Computed values

When ScPd4Ga3 [No. 166] is calculated with r2SCAN, the principal component of the electric field gradient at the scandium site is -0.44 ×10²¹ V/m², the EFG asymmetry parameter η at the Sc site is 0.00, the magnitude of the Sc quadrupole coupling constant is 2.35 MHz and the highest nuclear quadrupole resonance frequency of scandium is 0.503 MHz.